BaCu3O4 (Cmmm), +2.25% strain along the [001] axis, no transverse cell relaxation | PBEsol+DMFT | linear specific heat coefficient γ: 22.032 mJ/(mol K²)
AuCuGa2Hf2 (P3m1) | r²SCAN | E_coh: 4.79 eV atom⁻¹ | DOS at the Fermi level: 0.24 per eV per atom | γ_bare: 3.36 mJ/(mol K²) | ρ: 12.21 g/cc | E_form (SOC): -0.524 eV atom⁻¹
CoPt3 (Pm-3m) | r²SCAN | hull distance: 0.0 meV/atom | E_coh: 5.58 eV atom⁻¹ | DOS at the Fermi level: 0.79 per eV per atom | γ_bare: 7.48 mJ/(mol K²) | ρ: 18.44 g/cc | E_form (SOC): -0.119 eV atom⁻¹
B1 hafnium mononitride | r²SCAN with the coupling to phonons | linear specific heat coefficient at the r2SCAN level: 2.75 mJ/(mol K²); vs experiment: Sommerfeld coefficient = 2.72 mJ/(mol K²) (nearly stoichiometric composition)
Al2FeV (I-4m2) | PBEsol+DMFT | linear specific heat coefficient γ: 20.244 mJ/(mol K²)
CTiZnZr2 (P4/mmm) | r²SCAN | hull distance: 73 meV/atom | E_coh: 5.55 eV atom⁻¹ | DOS at the Fermi level: 0.33 per eV per atom | γ_bare: 3.90 mJ/(mol K²) | ρ: 6.01 g/cc
Al4Co3(10-11) surface (R-3m), t_film = 6.8 Å | PBEsol+DMFT | linear specific heat coefficient γ: 29.176 mJ/(mol K²)
Al5GaSb6 (C222) | r²SCAN | lowest zone-center optical phonon frequency (negative if imaginary): 61.23 1/cm | αV/3 (300 K): 4.855 ppm/K | mean Gruneisen parameter ⟨γ⟩ (300 K): 0.628 | constant-pressure heat capacity (Cp) at room temperature: 275.3 J/(mol K) | entropy at 298.15 K: 396.2 J/(mol K)
WNi7 (Fm-3m) | PBEsol+DMFT | linear specific heat coefficient γ: 22.000 mJ/(mol K²)
Ba2ZnS2F2 (P-4m2) | r²SCAN | Cv (T = 50 K): 47.6 J/(mol K) | Cv (T = 100 K): 105.7 J/(mol K) | Cv (T = 200 K): 150.5 J/(mol K) | Cv (T = 298 K): 163.1 J/(mol K) | Cv (T = 600 K): 171.5 J/(mol K) | Cv (T = 1000 K): 173.6 J/(mol K)
YCr2Ga2C (P4/mmm) | PBEsol+DMFT | linear specific heat coefficient γ: 22.260 mJ/(mol K²)
GeMgRh4Zn2 (P4/mmm) | r²SCAN | hull distance: 1 meV/atom | E_coh: 4.37 eV atom⁻¹ | DOS at the Fermi level: 0.28 per eV per atom | γ_bare: 5.28 mJ/(mol K²) | ρ: 9.75 g/cc
Co2Ge2Th (I4/mmm) | r²SCAN | hull distance: 0.0 meV/atom | E_coh: 5.20 eV atom⁻¹ | DOS at the Fermi level: 0.51 per eV per atom | γ_bare: 6.00 mJ/(mol K²) | ρ: 9.86 g/cc | E_form (SOC): -0.569 eV atom⁻¹
Ta4Mn2Si5 (Ibam) | r²SCAN | hull distance: 44 meV/atom | E_coh: 6.11 eV atom⁻¹ | DOS at the Fermi level: 0.38 per eV per atom | γ_bare: 9.9 mJ/(mol K²) | ρ: 10.3 g/cc | E_form (SOC): -0.506 eV atom⁻¹
AuGa3Pt4Y2 (P-4m2) | r²SCAN | hull distance: 63 meV/atom | E_coh: 5.25 eV atom⁻¹ | DOS at the Fermi level: 0.39 per eV per atom | γ_bare: 9.1 mJ/(mol K²) | ρ: 12.16 g/cc | E_form (SOC): -0.941 eV atom⁻¹
Ir2Si (Fm-3m) | r²SCAN | hull distance: 31 meV/atom | E_coh: 6.84 eV atom⁻¹ | DOS at the Fermi level: 0.78 per eV per atom | γ_bare: 5.55 mJ/(mol K²) | ρ: 15.52 g/cc | E_form (SOC): -0.514 eV atom⁻¹; vs experiment: Ir2Si (Pnma): density = 17.066 g/cm³ (X-ray)
SrCa2LaNi (P4/mmm), -2.25% biaxial strain in the (100) plane | PBEsol+DMFT | linear specific heat coefficient γ: 7.850 mJ/(mol K²)
SrMgCrF7 (P21/c) | harmonic phonons (r²SCAN+U, with PBEsol+U's Born charges) | high-to-low edge ratio of the lowest vibrational band gap in r2SCAN with a Hubbard U correction (1 if no gap exists): 1.02 | zero-point energy (r2SCAN+U): 55.6 meV/atom | r2SCAN+U vibrational entropy S_vib at 298 K: 226 J/(mol K) | r2SCAN+U harmonic constant-volume heat capacity at 298 K: 205 J/(mol K)
IrCo3Ni (Cm) | PBEsol+DMFT | linear specific heat coefficient γ: 69.30 mJ/(mol K²)
Hf4PtCu (Cmmm) | r²SCAN | hull distance: 20 meV/atom | E_coh: 6.32 eV atom⁻¹ | DOS at the Fermi level: 0.60 per eV per atom | γ_bare: 8.46 mJ/(mol K²) | ρ: 14.17 g/cc | E_form (SOC): -0.480 eV atom⁻¹
MgRuSn (Fdd2) | r²SCAN | hull distance: 41 meV/atom | E_coh: 3.93 eV atom⁻¹ | DOS at the Fermi level: 0.015 per eV per atom | γ_bare: 0.12 mJ/(mol K²) | ρ: 7.95 g/cc | E_form (SOC): -0.172 eV atom⁻¹
La2O2PdSb2Zn (P-4m2), cell parameters taken from La2PdZnAs2O2 | PBEsol+DMFT | linear specific heat coefficient γ: 7.864 mJ/(mol K²)
perovskite potassium trifluorozincate (KZnF3), element: F | PBEsol, harmonic, at constant volume | constant-volume heat capacity at 298 K (PBEsol, harmonic approximation): 113.0 J/(mol K)
amorphous Hf52Si28La14Ti6 oxide | r²SCAN+rVV10 (remark: a learned potential made the glass) | S_vib at room temperature: 2.27 k_B per atom | vibrational zero-point energy: 76.6 meV/atom